Computed values

With PBEsol, we obtain for Cu2InPt (I4/mmm, No. 139) a unit cell volume (Z = 2) of 115.4 Å³. With HSE06, we obtain for KLi2Sb (Fm-3m, No. 225) a cell volume (Z = 4) of 370.9 Å³. Calculations on AlInZnZr (P4/mmm, No. 123) with r²SCAN yield a unit-cell volume (8 atoms) of 147.1 Å³. With WC, we obtain for BaLi2Na2P2 (R-3m, No. 166) a unit cell volume (hexagonal axes, 21 atoms) of 467.3 Å³. Calculations on TiNbP2 (P-3m1) with HSE06 yield a volume of the unit cell (4 atoms) of 61.94 Å³. Calculations on As7Ca2Ir8La2P (I4mm, No. 107) with PET-OMat-S (machine-learned potential) yield a volume of the unit cell of 768.2 Å³, a number of formula units Z of 2 and a volume per atom of 19.21 Å³. With r²SCAN+rVV10, we obtain for BeCsI4Li (P21/m, No. 11) a conventional cell volume of 519.4 Å³, a number of atoms in the cell of 14 and a volume per atom of 37.10 Å³. Calculations on Ta4Mn6NiAu (P-3m1) with r²SCAN yield a unit cell volume (12 atoms) of 160.1 Å³. Calculations on Pt2Si4Zr3 (C2/m, No. 12) with BLYP yield a unit cell volume (Z = 2) of 321.5 Å³ and a volume per atom of 17.86 Å³. Calculations on GeSc2Se12Zr4 (C2/m, No. 12) with r²SCAN yield a volume of the conventional unit cell of 994.1 Å³ and a number of formula units Z of 2. With PBEsol, we obtain for MnPt (Pmma, No. 51) a cell volume V of 57.10 Å³ and a number of formula units Z of 2. Calculations on Ag2Ba3Pd4Sr (C2, No. 5) with AM05 yield a unit cell volume of 506.2 Å³ and a number of atoms in the cell of 20.